Simulation summary

lithium technetium chloride Li2TcCl6 [Cmmm]; r2SCAN+rVV10; highest magnetic moment on any atom 2.16 μB; saturation magnetization 0.18 T; modulus of the electron spin polarization P(E_F) 97 %; FM stabilisation energy against the most favourable competing order 0.0 meV per magnetic atom
CrTiO3 [P2/m]; r2SCAN+U; highest magnetic moment on any atom 2.95 μB; saturation magnetization 0.00 T; FM stabilisation energy against the most favourable competing order -222 meV per magnetic atom
Heusler FeRu2Si; r2SCAN meta-GGA; highest magnetic moment on any atom 3.21 μB; saturation magnetization 0.94 T; modulus of the electron spin polarization P(E_F) 80 %; FM stabilisation energy against the most favourable competing order 107 meV per magnetic atom [experimental value: ordered moment 3.7 μB (Heusler, L21/B2, for Fe, 4.2 K)]
uranium iron antimonide U3Fe3Sb4 [I-43d]; GGA-PBEsol (remark: the magnetic order is undecided); highest magnetic moment on any atom 0.91 μB; saturation magnetization 0.01 T; modulus of the electron spin polarization P(E_F) 53 %; FM stabilisation energy against the most favourable competing order -3 meV per magnetic atom
cesium copper fluoride CsCu2F7 [I4/mmm]; r2SCAN meta-GGA; highest magnetic moment on any atom 1.10 μB; saturation magnetization 0.00 T; FM stabilisation energy against the most favourable competing order -243 meV per magnetic atom
nickel vanadium fluoride NiVF8 [C2/m]; r2SCAN+U; highest magnetic moment on any atom 1.01 μB; saturation magnetization 0.00 T; FM stabilisation energy against the most favourable competing order -1 meV per magnetic atom
rubidium nickel oxide RbNiO2 [C2/m]; r2SCAN+rVV10 (remark: the magnetic order is undecided); highest magnetic moment on any atom 0.68 μB; saturation magnetization 0.00 T; FM stabilisation energy against the most favourable competing order 0.0 meV per magnetic atom
Mn-Co-Al compound Mn3Co5Al2 [I4/m]; r2SCAN meta-GGA; highest magnetic moment on any atom 2.89 μB; saturation magnetization 1.24 T; modulus of the electron spin polarization P(E_F) 82 %; FM stabilisation energy against the most favourable competing order 34 meV per magnetic atom